Simulation summary

| Formula | Symmetry | Method | Result |
|---|---|---|---|
| Pd3Co | P63/mmc | MACE-MPA-0 (machine-learned potential) | conventional cell volume (Z = 2) 116.5 Å³ |
| LiGeBO4 | I-4 | r²SCAN | unit cell volume 139.6 Å³; number of atoms in the cell 14 |
| Cd4ZnSe4Te | C2 | GGA-PBEsol | unit cell volume 561.7 Å³; number of formula units Z 2 |
| Pb4SnSe5 | I4/mmm | GGA-PBE | cell volume (Z = 2) 592.2 Å³; volume per atom 29.61 Å³ |
| MgZn4O5 | Cm | r²SCAN | cell volume V (20 atoms) 237.0 Å³; volume per atom 11.85 Å³ |
| Ga5N2P2Sb | R3m | GGA-PBEsol | unit cell volume (hexagonal axes, Z = 3) 535.9 Å³; volume per atom 17.86 Å³ |
| CoVWN4 | P3m1 | r²SCAN | volume of the conventional unit cell 785.4 Å³; number of atoms in the cell 77 |
| NdMg5Ni | Cmcm | r²SCAN | cell volume V 609.8 Å³; number of formula units Z 4 |
| NaGd2F7 | P21 | GGA-PBE | cell volume V 277.6 Å³; number of formula units Z 2 |
| GaPO4 | I-4 | r²SCAN | conventional cell volume (12 atoms) 178.4 Å³ |
| Ca2PN3 | Cmce | r²SCAN | volume of the unit cell 601.4 Å³; number of atoms in the cell 48 |
| Nb2C | Pnnm | r²SCAN | unit cell volume (Z = 2) 84.04 Å³ |
| BaIrGe3 | I4mm | r²SCAN | volume of the unit cell 213.2 Å³; number of atoms in the cell 10 |
| Pt2Cu3 | C2/m | r²SCAN | volume of the unit cell 131.7 Å³; number of atoms in the cell 10; volume per atom 13.17 Å³ |
| Ti3Ag2Ge3 | P4/mmm | r²SCAN | conventional cell volume 136.1 Å³; number of formula units Z 1 |
| TaNb2CO2 | Cm | AM05 | conventional cell volume (12 atoms) 132.6 Å³; volume per atom 11.05 Å³ |
| Rb2OsBr5Cl | I4mm | r2SCAN+rVV10 | unit cell volume 546.1 Å³; number of formula units Z 2 |
| Cs4Mg2SnSi | Amm2 | PBEsol+D3 | unit cell volume 668.6 Å³; number of formula units Z 2 |
| V2MnRu | P4/mmm | SevenNet-l3i5 (machine-learned potential) | volume of the unit cell (4 atoms) 51.53 Å³; volume per atom 12.88 Å³ |
| TbFCl2 | C2/c | SevenNet-0 (machine-learned potential) | volume of the conventional unit cell (Z = 4) 341.6 Å³ |
| NaTl-type LiZn | Fd-3m | PET-OMAD-S (machine-learned potential) | unit-cell volume (16 atoms) 221.9 Å³ |
| BaMg2P2 | P-3m1 | r²SCAN | volume of the unit cell 125.6 Å³; number of formula units Z 1 |
| LaBi3S6 | P21/m | r2SCAN+rVV10 | conventional cell volume (20 atoms) 519.2 Å³ |
| Ac3Pt4Ge4 | Immm | r²SCAN | unit cell volume (Z = 2) 500.3 Å³ |